{"formula": "Ni2B", "sg": "I4/mcm, no. 140", "case": "H interstitial", "xc": "r2SCAN meta-GGA", "binding energy of an extra hydrogen atom to the host lattice [eV]": -0.43, "ΔV on adding one H atom [Å³]": 2.7, "H-induced change in net cell magnetic moment (one atom added) [μB]": 0.00}